Simulation summary

Task: estimate the r2SCAN+rVV10 result for SrAg$_{2}$PbCl$_{8}$ (No. 2).
Answer: energy above hull (E$_{hull}$) 42 meV/atom, cohesive energy per atom 3.17 eV/atom, D$_{calc}$ 4.19 g/cc and formation enthalpy with spin-orbit coupling -1.317 eV/atom